Computed values

SnNbHfS6 [P-31m] / r2SCAN+D3(BJ) / cell volume (Z = 2): 387.3 Å³
BiLaOS2 [P4/nmm] / optB86b-vdW / cell volume (10 atoms): 227.3 Å³
InPd4Ge [Pmc2_1] / DFT (r2SCAN) / cell volume (12 atoms): 189.8 Å³
Cs2PdHgCl6 [I4/mmm] / PET-OMAD-S+D3(BJ) (machine-learned potential) / cell volume: 537.3 Å³ / number of formula units Z: 2
Zn2HgCd3Te6 [Cm] / DFT (PBEsol) / cell volume: 767.6 Å³ / number of formula units Z: 2
Mn9Li2GeO12 [P3m1] / r2SCAN+U / cell volume (24 atoms): 305.3 Å³
ordered In0.5Ga0.5N [P3m1] / DFT (PBE) / cell volume: 55.62 Å³ / number of atoms in the cell: 4
Fe2LaSi2 [I4/mmm] / DFT (PBEsol) / cell volume: 157.3 Å³ / number of atoms in the cell: 10 / volume per atom: 15.73 Å³
BiAl2Ni12Sb [Fmm2] / DFT (PBEsol) / cell volume: 762.6 Å³ / number of formula units Z: 4
LiLa2RuO6 [P21/c] / hybrid DFT (HSE06) (remark: not the ground state) / cell volume: 245.5 Å³ / number of atoms in the cell: 20
Ba2RhAu [Amm2] / DFT (r2SCAN) / cell volume: 247.0 Å³ / number of atoms in the cell: 8
Al2BaSb2 [P6_3/mmc] / r2SCAN+rVV10 / cell volume (10 atoms): 315.3 Å³
SnC5Si2 [I-4] / DFT-LDA / cell volume (16 atoms): 161.3 Å³
Ga3InAs4 [P3m1] / DFT (PBE) / cell volume: 201.5 Å³ / number of formula units Z: 1
CeFeGe3 [Fmm2] / DFT (r2SCAN) / cell volume (20 atoms): 359.1 Å³ / volume per atom: 17.96 Å³
Zn5Se4Te [I-4m2] / DFT (PBE) / cell volume: 494.7 Å³ / number of formula units Z: 2
orthorhombic tridymite (SiO2) [C222_1] / Vashishta (force field) / cell volume (Z = 8): 345.0 Å³ / volume per atom: 14.37 Å³
Ag2CO3 [C2/m] / RPBE / cell volume (Z = 4): 365.0 Å³ / volume per atom: 15.21 Å³
AgBaIBr2 [C2/m] / r2SCAN+D4 / cell volume: 724.9 Å³ / number of formula units Z: 4
Ti7Ga3 [C2/m] / DFT (r2SCAN) / cell volume (20 atoms): 326.4 Å³ / volume per atom: 16.32 Å³
LaSe2 [P21/c] / DFT (r2SCAN) / cell volume: 316.4 Å³ / number of atoms in the cell: 12
Ta2BS2 [R-3m] / r2SCAN+rVV10 / cell volume (hexagonal axes): 244.9 Å³ / number of atoms in the cell: 15 / volume per atom: 16.33 Å³
K2OsTaO6 [R-3m] / r2SCAN+rVV10 / cell volume (hexagonal axes): 727.8 Å³ / number of formula units Z: 6
MnCaCl6 [R-3] / DFT-LDA / cell volume (hexagonal axes, 24 atoms): 513.0 Å³